Simulation summary

Task: estimate the DFT (PBEsol) result for Li4RuH5 [I4/m].
Answer: conventional cell volume 156.2 Å³, number of atoms in the cell 20 and volume per atom 7.810 Å³

Q: What does HSE12s give for dihafnium nitride [No. 141]?
A: The unit cell volume (12 atoms) is 186.8 Å³.

Q: What does r2SCAN+rVV10 give for lead fluoroberyllate [No. 85]?
A: The cell volume V is 145.2 Å³ and the number of formula units Z is 2.

Q: What does DFT (PBEsol) give for MgCdHg₃Se₅ [No. 160]?
A: The unit cell volume (hexagonal axes) is 844.7 Å³, the number of atoms in the cell is 30 and the volume per atom is 28.16 Å³.

Task: estimate the r2SCAN meta-GGA result for orthorhombic LaTiO3 [Pnma].
Answer: volume of the conventional unit cell (Z = 4) 248.8 Å³ and volume per atom 12.44 Å³

Q: What does PET-MAD-S 1.6 (machine-learned potential) give for TiV₂Ge₂ [No. 127]?
A: The unit cell volume (Z = 2) is 146.1 Å³.

Task: estimate the rev-vdW-DF2 result for IrSi₂ [No. 64].
Answer: unit cell volume 180.7 Å³ and number of atoms in the cell 12

Task: estimate the HSE06 hybrid DFT result for La₂Rh₆BC [No. 225].
Answer: volume of the unit cell 602.8 Å³ and number of atoms in the cell 40

Task: estimate the r2SCAN+U+rVV10 result for hexagonal perovskite barium nickelate.
Answer: volume of the unit cell 130.0 Å³ and number of formula units Z 2

Q: What does r2SCAN meta-GGA give for SrMg₂O₃ [No. 164]?
A: The unit-cell volume is 69.84 Å³ and the number of formula units Z is 1.

Task: estimate the r2SCAN meta-GGA result for In₅BiSe [No. 2].
Answer: cell volume 786.0 Å³ and number of atoms in the cell 28

Task: estimate the DFT-LDA result for Sr₂ZrTiO₆ [No. 123].
Answer: unit cell volume 127.0 Å³ and number of atoms in the cell 10

Task: estimate the vdW-DF2 result for LuBrI₂ [No. 11].
Answer: unit cell volume 318.1 Å³ and number of formula units Z 2

Task: estimate the HSE06 hybrid DFT result for BaSr₃S₄ [No. 123].
Answer: unit cell volume 231.6 Å³ and number of formula units Z 1

Task: estimate the r2SCAN+rVV10 result for BaRhPd₇Bi₂₄ [No. 146].
Answer: volume of the conventional unit cell (hexagonal axes, 99 atoms) 2872 Å³ and volume per atom 29.01 Å³

Q: What does r2SCAN meta-GGA give for Sc₄SiSb [No. 11]?
A: The conventional cell volume (12 atoms) is 260.6 Å³ and the volume per atom is 21.72 Å³.